{"formula": "Cr1 Mn1 Ni4", "sg": "Amm2, no. 38", "xc": "DFT-PBEsol", "remark": "doubtful", "volume of the conventional unit cell [Å³]": 126.6, "number of formula units Z": 2, "volume per atom [Å³]": 10.55}
{"formula": "As1 Pt2 Sb1", "sg": "P-6m2, no. 187", "xc": "DFT-PBEsol", "unit cell volume [Å³]": 76.60, "number of formula units Z": 1}
{"formula": "Al1 In3 N4", "sg": "P3m1, no. 156", "xc": "DFT-PBE", "unit cell volume [Å³]": 120.0, "number of formula units Z": 1}
{"formula": "N2 Ta1 W1", "sg": "P-6m2, no. 187", "xc": "DFT-PBE", "unit cell volume (Z = 1) [Å³]": 42.49, "volume per atom [Å³]": 10.62}
{"formula": "Cr3 Se4", "sg": "R-3, no. 148", "xc": "DFT (r2SCAN)", "conventional cell volume (hexagonal axes, 42 atoms) [Å³]": 941.2}
{"formula": "Au3 Pd1 Sr4", "sg": "Pmm2, no. 25", "xc": "DFT (r2SCAN)", "unit cell volume (8 atoms) [Å³]": 231.7}
{"formula": "Ir2 Pd1 Y4", "sg": "R-3m, no. 166", "xc": "PET-OMat-S (machine-learned potential)", "volume of the unit cell (hexagonal axes, Z = 3) [Å³]": 484.2, "volume per atom [Å³]": 23.06}
{"formula": "Ca1 O4 Sr3", "sg": "Cmmm, no. 65", "xc": "DFT (r2SCAN)", "unit cell volume [Å³]": 261.1, "number of formula units Z": 2}
{"formula": "Ba2 Cl1 Ga1 O7 Si2", "sg": "P4bm, no. 100", "xc": "hybrid DFT (HSE06)", "unit-cell volume (Z = 2) [Å³]": 391.8}
{"formula": "La1 N5 Y4", "sg": "R-3m, no. 166", "xc": "DFT (LDA)", "unit-cell volume (hexagonal axes) [Å³]": 440.8, "number of atoms in the cell": 30, "volume per atom [Å³]": 14.69}
{"formula": "BeCdZn2Te4", "sg": "R3m", "xc": "SevenNet-0 (machine-learned potential)", "cell volume V (hexagonal axes) [Å³]": 703.4, "number of atoms in the cell": 24}
{"formula": "Al1 Ba1 O1 Ti2", "sg": "P4/nmm, no. 129", "xc": "DFT (r2SCAN)", "unit-cell volume [Å³]": 185.0, "number of formula units Z": 2}
{"formula": "cubic CsPbBr3", "sg": "Pm-3m", "xc": "DFT-PBEsol", "unit cell volume [Å³]": 201.8, "number of atoms in the cell": 5}
{"formula": "Cu2 Hf1", "sg": "I4/mmm, no. 139", "xc": "DFT (r2SCAN)", "volume of the unit cell (6 atoms) [Å³]": 88.62}
{"formula": "B1 La1 Rh3", "sg": "Pm-3m, no. 221", "xc": "DFT (r2SCAN)", "conventional cell volume [Å³]": 77.29, "number of formula units Z": 1}
{"formula": "TaW6Cu", "sg": "P4/mmm", "xc": "DFT (r2SCAN)", "volume of the unit cell (Z = 1) [Å³]": 126.1, "volume per atom [Å³]": 15.76}